First-principles data

formula & space group & case & functional & result \\
\hline
Sc3IrGaAl2Ge2 & Amm2 & - & DFT (PBEsol) & lowest optical phonon at the zone centre (negative if imaginary) 123.0 cm⁻¹; electron-phonon coupling constant λ 0.249; electrons' mean free path at 300 K 8.431 nm \\
SrScZn4 & Pmmm & - & PET-OMat-S (machine-learned potential) & lowest optical phonon at the zone centre (negative if imaginary) 76.68 cm⁻¹ \\
ZrNb3Fe & R3m & - & PET-OMat-S (machine-learned potential) & lowest optical phonon at the zone centre (negative if imaginary) 144.7 cm⁻¹ \\
ScK₂SbTe₃S & Pm, no. 6 & -2.4% axial strain in the [001] direction & DFT (r2SCAN) & lowest optical phonon at the zone centre (negative if imaginary) 48.90 cm⁻¹; mean electronic relative permittivity 8.406; long-wavelength refractive index (mean over directions) 2.899 \\
CdZn₂MgCa & I4̄m2, no. 119 & - & HSE03 & lowest optical phonon at the zone centre (negative if imaginary) 90.46 cm⁻¹ \\
CoMo₃ & Pm3̄n, no. 223 & - & DFT (PBEsol) & lowest optical phonon at the zone centre (negative if imaginary) 109.8 cm⁻¹ \\
AgCu & P3̄m1, no. 164 & - & PET-OMat-S (machine-learned potential) & lowest optical phonon at the zone centre (negative if imaginary) 47.75 cm⁻¹ \\
Co5Cu3 & R-3m & - & EAM (force field) & lowest optical phonon at the zone centre (negative if imaginary) 122.7 cm⁻¹ \\
Rh₂LaB₂N & I4/mmm, no. 139 & - & hybrid DFT (HSE06) & lowest optical phonon at the zone centre (negative if imaginary) 115.8 cm⁻¹ \\
Ta2WRh & Fm-3m & - & DFT-LDA & lowest optical phonon at the zone centre (negative if imaginary) 149.1 cm⁻¹ \\
hexagonal diamond Sn & P63/mmc & -0.5% biaxial strain in the (0001) plane & DFT (PBEsol) & lowest optical phonon at the zone centre (negative if imaginary) 26.00 cm⁻¹ \\
AlScN₂ & R3̄m, no. 166 & P = 10 GPa & PET-OMAD-S (machine-learned potential) & lowest optical phonon at the zone centre (negative if imaginary) 240.4 cm⁻¹; mean lattice thermal conductivity at 300 K 32.47 W/(m K); lattice thermal conductivity across the c axis at 300 K 33.50 W/(m K); lattice thermal conductivity along the c axis at 300 K 30.41 W/(m K); mean lattice thermal conductivity at 300 K with a single isotope of each element 32.48 W/(m K) \\
ZnAuSr₂ & Amm2, no. 38 & - & DFT (PBEsol) & lowest optical phonon at the zone centre (negative if imaginary) 73.66 cm⁻¹; electron-phonon coupling constant λ 0.247; electrons' mean free path at 300 K 10.39 nm \\
zircon-type HfSiO₄ & - & +2% biaxial (110) strain at constant perpendicular cell length & hybrid DFT (HSE06) & lowest optical phonon at the zone centre (negative if imaginary) 136.1 cm⁻¹ \\
AlInSc₂N₄ & Pm, no. 6 & -2% axial strain in the [010] direction & DFT (PBEsol) & lowest optical phonon at the zone centre (negative if imaginary) 109.0 cm⁻¹; mean electronic relative permittivity 6.432; long-wavelength refractive index (mean over directions) 2.536 \\
GePTe₃ & R3̄, no. 148 & - & vdW-DF3-opt2 & lowest optical phonon at the zone centre (negative if imaginary) 51.83 cm⁻¹ \\
RuZr₅ & Cmmm, no. 65 & at the lattice parameters of Nb₅Ru & hybrid DFT (HSE06) & lowest optical phonon at the zone centre (negative if imaginary) 35.52 cm⁻¹ \\
CuIrHf & Cmcm, no. 63 & -0.75% equibiaxial strain in (010) & PET-MAD-S 1.6 (machine-learned potential) & lowest optical phonon at the zone centre (negative if imaginary) 90.22 cm⁻¹ \\
Sr₄SbTe₂Cl & I4/mmm, no. 139 & - & DFT (r2SCAN) & lowest optical phonon at the zone centre (negative if imaginary) 40.05 cm⁻¹; mean electronic relative permittivity 5.518; long-wavelength refractive index (mean over directions) 2.349 \\
AlGa₂In₃As₆ & Pmm2, no. 25 & - & DFT (r2SCAN) & lowest optical phonon at the zone centre (negative if imaginary) 43.75 cm⁻¹; mean lattice thermal conductivity at 300 K 15.91 W/(m K); mean lattice thermal conductivity at 300 K with a single isotope of each element 15.98 W/(m K) \\
AuLiC₂ & P6̄m2, no. 187 & - & DFT (r2SCAN) & lowest optical phonon at the zone centre (negative if imaginary) 132.3 cm⁻¹ \\
Au₂Pd₄PtNi & I4/mmm, no. 139 & - & PET-OMat-S (machine-learned potential) & lowest optical phonon at the zone centre (negative if imaginary) 72.13 cm⁻¹ \\
Al₂Ni₄HfSc & P6̄m2, no. 187 & - & DFT (PBEsol) & lowest optical phonon at the zone centre (negative if imaginary) 117.0 cm⁻¹ \\
BaP₂O₆ & P3̄1m, no. 162 & - & PET-MAD-S 1.6 (machine-learned potential) & lowest optical phonon at the zone centre (negative if imaginary) 134.8 cm⁻¹ \\
trigonal silver dicyanamide (AgC₂N₃) & - & +1% axial strain in the [11̄00] direction & DFT (r2SCAN) & lowest optical phonon at the zone centre (negative if imaginary) 11.16 cm⁻¹; mean electronic relative permittivity 3.604; long-wavelength refractive index (mean over directions) 1.898 \\
ZrSc₄Al & P4/mmm, no. 123 & - & MACE-MPA-0 (machine-learned potential) & lowest optical phonon at the zone centre (negative if imaginary) 78.21 cm⁻¹ \\
CaPb₂AsBr₂Cl & P4/mmm, no. 123 & - & PET-OMAD-S (machine-learned potential) & lowest optical phonon at the zone centre (negative if imaginary) 22.80 cm⁻¹ \\
Ga₂In₂S₅Se & C2, no. 5 & -3% axial strain in the [100] direction & DFT (r2SCAN) & lowest optical phonon at the zone centre (negative if imaginary) 56.49 cm⁻¹ \\
HfSn2O6 & Cm & - & DFT (PBEsol) & lowest optical phonon at the zone centre (negative if imaginary) 98.49 cm⁻¹; mean electronic relative permittivity 4.361; long-wavelength refractive index (mean over directions) 2.088 \\
Sn₄Ge₇Si & P3m1, no. 156 & - & DFT (PBEsol) & lowest optical phonon at the zone centre (negative if imaginary) 26.47 cm⁻¹ \\
Hg₂SSe & P4̄m2, no. 115 & - & DFT (PBEsol) & lowest optical phonon at the zone centre (negative if imaginary) 17.22 cm⁻¹ \\
Ga₄In₃P₆As & R3m, no. 160 & +1.5% equibiaxial strain in (0001) & hybrid DFT (HSE06) & lowest optical phonon at the zone centre (negative if imaginary) 36.99 cm⁻¹ \\